Calculated properties

Compound & Symmetry & Case & Functional & Result \\
\hline
copper indium oxide (Cu₃In₃O₈) & P2₁/c & at 300 K & DFT-r2SCAN & percentage ratio of third-order to harmonic forces under classical thermal sampling 17; four-phonon share of heat-carrying phonon scattering in per cent 5; percentage contribution of tunneling to thermal conductivity 6 \\
C₉H₁₀EuN₃O₉ & P1̄ & - & r2SCAN+rVV10 & in-plane electron effective mass 13 m_0; electron effective mass m_n* (density of states) 8.6 m_0; N_C (300 K) 6.3e+20 per cm³; energy of the next same-spin conduction band above the lowest conduction band 0.03 eV; energy distance to the bottom of the conduction band of opposite spin 3.17 eV; valence-band hole effective mass 9.7 m_0 \\
chromium nickel antimonide (CrNi₆Sb) & P4/mmm & +1.6% uniaxial strain along [110] & DFT-PBEsol & average Poisson strain -0.496 % \\
silver plutonium telluride (AgPuTe₂) & P4̄2₁m & - & r2SCAN+rVV10 & absolute local spin moment on Pu including SOC 4.75 μB; net spin moment with SOC 4.86 μB per formula unit \\